Simulation summary

| Crystal | Space group | Theory | Result |
|---|---|---|---|
| TlPd5P | P4/mmm | DFT-r2SCAN | unscreened plasma frequency ω_p from the r²SCAN functional 3.28 eV; ρ(300 K) for 8 nm × 8 nm wire from r2SCAN 34.3 μΩ·cm; phonon-limited resistivity at 77 K from the Ziman formula (r2SCAN) 2.50 μΩ·cm; τ_Drude (300 K, r2SCAN) 32.8 fs; temperature coefficient of the phonon-limited resistivity at room temperature in r2SCAN 0.358 % per K; maximum-to-minimum directional resistivity ratio 1.65 |
| Pt7Na3B2 | R-3m | DFT-r2SCAN | unscreened plasma frequency ω_p from the r²SCAN functional 4.85 eV; ρ(300 K) for 8 nm × 8 nm wire from r2SCAN 26.0 μΩ·cm; phonon-limited resistivity at 77 K from the Ziman formula (r2SCAN) 3.95 μΩ·cm; τ_Drude(300 K) 10.1 fs; temperature coefficient of the phonon-limited resistivity at room temperature in r2SCAN 0.360 % per K; maximum-to-minimum directional resistivity ratio from the r²SCAN functional 1.39 |
| Nd2SbO | P4/nmm | DFT-r2SCAN | unscreened plasma frequency ω_p from the r²SCAN functional 3.48 eV; ρ(300 K) for 8 nm × 8 nm wire from r2SCAN 43.2 μΩ·cm; phonon-limited resistivity at 77 K from the Ziman formula (r2SCAN) 8.29 μΩ·cm; τ_Drude (300 K, r2SCAN) 8.9 fs; temperature coefficient of the phonon-limited resistivity at room temperature in r2SCAN 0.363 % per K; maximum-to-minimum directional resistivity ratio 12.89 |
| Bi2Pd3S2 | I2_13 | the bands' velocities (r²SCAN, with PBEsol's spin-orbit correction) | unscreened plasma frequency ω_p from the r²SCAN functional 2.73 eV |